Formula & Symmetry & Functional & γ_surf [J/m²] \\
\hline
(01-12)-oriented TcCu₂I₆ surface & R-3 & r2SCAN meta-GGA & 0.09 \\